Calculations on NiCs3O4 (space group No. 121) with r2SCAN+U yield a unit-cell volume of 384.3 Å³, a number of formula units Z of 2 and a volume per atom of 24.02 Å³.

Calculations on Bi4Sb4S6TeSe5 (space group No. 6) with PBE+D3(BJ) yield a volume of the conventional unit cell of 526.5 Å³ and a number of atoms in the cell of 20.

With r2SCAN+rVV10, we obtain for Ba6SbP3 (space group No. 11) a cell volume (20 atoms) of 795.2 Å³ and a volume per atom of 39.76 Å³.

Calculations on Ni3S2 (space group R32) with PBEsol yield a volume of the unit cell (hexagonal axes, Z = 3) of 192.7 Å³.